Calculated properties

| formula | space group | system | functional | remark | result |
|---|---|---|---|---|---|
| MoCoP₂ | P6₃/mmc, No. 194 | - | DFT-r2SCAN | - | cell volume per atom 13.1 Å3/atom |
| TaH₂ | - | (111) slab, about 10 Å thick, with O for the outermost H | DFT-PBEsol | - | DOS near EF (about ±0.2 eV) 0.424 states/eV per atom |
| Ba₂V₂Se₂OF₂ | I4/mmm, No. 139 | +0.75% uniaxial strain along [100] | DFT-r2SCAN | not the ground state | minimum optical phonon frequency ω_min at the Γ point (imaginary modes negative) 71.60 1/cm |
| CuRh₂Zn | I4̄m2, No. 119 | on the lattice of IrRh2Zn | LAK | - | magnetization M 0.32 μ_B/atom |
| TiNi6Sb | P4/mmm | - | PBEsol+DMFT | - | largest lasting magnetic moment of any d shell in the paramagnetic regime 0.076 μ_B; largest instantaneous d-shell magnetic moment 1.597 μ_B; mass enhancement m*/m 1.369 |
| V₁₀Ge₆N | P3̄1m, No. 162 | - | DFT-r2SCAN | - | 3d-projected local density of states at the Fermi level per eV per vanadium atom 1.07; 4s-projected local density of states at the Fermi level per eV per germanium atom 0.008; 4p-projected local density of states at the Fermi level per eV per germanium atom 0.082; 2p-projected local density of states at the Fermi level per eV per nitrogen atom 0.026 |
| YbRhIn₄ | Pmma, No. 51 | - | DFT-r2SCAN | - | resistivity–mean free path product along the worst axis 29.0 ×10⁻¹⁶ Ω m² |
| Mg₂ZnTe₃ | Cc, No. 9 | Hᵢ | DD-RSH-CAM | - | (+1/-1) CTL above the VBM 1.56 eV; (+1/-1) CTL below the CBM 1.98 eV |
| Sr2LaSbO6 | R-3 | - | DFT-r2SCAN | - | vib. free energy (50 K) 54 meV atom⁻¹; vib. free energy (100 K) 51 meV atom⁻¹; vib. free energy (200 K) 38 meV atom⁻¹; vib. free energy (298 K) 16 meV atom⁻¹; vib. free energy (600 K) -89 meV atom⁻¹; vib. free energy (1000 K) -286 meV atom⁻¹ |
| beta-Ga2O3 | C2/m | Be on Ga's site next to Mg on Ga's site | PBE0 | the host may rearrange around Be_Ga–Mg_Ga(+1) | binding energy (positive means attraction) for Be_Ga• + Mg_Ga× → (Be_Ga–Mg_Ga)• 0.73 eV |
| Y₂AuGe₂ | C2/m, No. 12 | - | DFT-r2SCAN | - | net spin magnetic moment including spin–orbit interaction 0.32 μB per formula unit |
| Sr2AuZn2 | C2/m | - | DFT-r2SCAN | - | reflectance at 450 nm 56 %; reflectance at 550 nm 61 %; reflectance at 633 nm 70 %; reflectance at 650 nm 71 % |